Simulation summary

crystal, space group, theory, lowest optical phonon at the zone centre (negative if imaginary) [cm⁻¹]
CaBi₂O₄, "R3̄m, No. 166", rVV10, 40.86
TiMoS₂Te₂, "P3m1, No. 156", rVV10, 22.43